Computed values

Formula & Space group & Functional & Result \\
\hline
B5NaO9Pb & P2_1/c & DFT (r2SCAN) & E_hull 0.0 meV atom⁻¹; cohesion energy 6.22 eV per atom; density 4.01 g/cm³; ΔH_f (incl. SOC) -2.425 eV per atom \\
CdPbS2 & P3m1 & HSE06@PBE & calculated bandgap 1.83 eV \\